DFT results

Compound	Symmetry	System	Method	Remark	Result
Rb2ReOCl5	I4mm	-	r²SCAN+rVV10	-	mean Bader basin volume (Rb) 26.6 Å³; mean Bader basin volume (Re) 12.4 Å³; mean Bader basin volume (O) 18.9 Å³; mean Bader basin volume (Cl) 29.3 Å³
tetragonal yttrium disilicide (001) with a lutetium monosulfide (100) overlayer	-	-	r²SCAN+rVV10	-	work of separation 1.57 J/m²; shortest distance across 2.72 Å; contact potential -2.06 eV
IrKSe₂	R-3m, No. 166	temperature: 300	PET-OMAD, anharmonic (SCPH), static frequency at 300 K, on a structure that the potential relaxed and DFT didn't	-	static frequency of the lowest optical mode at Γ at 300 K by SCPH in a learned potential 95 cm⁻¹
amorphous aluminum lanthanum boron oxynitride (Al₀.₇₉La₀.₁₄B₀.₀₇O₁.₂₈₆N₀.₁₄₃)	-	-	r²SCAN+rVV10	a learned potential made the glass	density 3.682 g/cm³; Young's modulus 125.695 GPa; mean coordination of the cations 4.706; mean bond length 1.952 Å; formation energy -3.052 eV/atom
Al₉PtMoW	P312, No. 149	Zn-on-Al substitution (ZnAl) (site 4 of 4), 1 in 27	DFT (r2SCAN)	-	lattice constant a 4.923 Å; lattice constant c 8.610 Å; mean distance from the doped site to its 12 nearest neighbours 2.745 Å; change in volume per atom -0.105 %
Cr3NbHf2N6	P3m1	-	hybrid DFT (HSE06)	-	magnetic moment 0.59 μB/atom
Er₄Te₄O₂₆S₄	P-1, No. 2	-	DFT (r2SCAN)	-	elastic constant (C44) 16.0 GPa; elastic constant (C55) 22.5 GPa; elastic constant (C66) 36.4 GPa; elastic constant (C14) -4.3 GPa; elastic constant (C15) -1.2 GPa; elastic constant (C16) 14.9 GPa
SnIn₄	C2/m, No. 12	-1.5% biaxial strain in the (001) plane	DFT (PBEsol)	-	density of states within about 0.2 eV of the Fermi level 0.435 states/eV per atom; mean in-plane stress, positive in tension -1.440 GPa